{"compound": "C10H11NO8Zn", "space_group": "#4", "method": "r2SCAN+rVV10", "energy above hull [meV/atom]": 133, "cohesive energy [eV/atom]": 4.93, "density [g/cm³]": 2.12}
{"compound": "CdNpTiO6", "space_group": "P-31c", "method": "r2SCAN+U", "energy above hull [meV/atom]": 40, "density [g/cm³]": 6.98}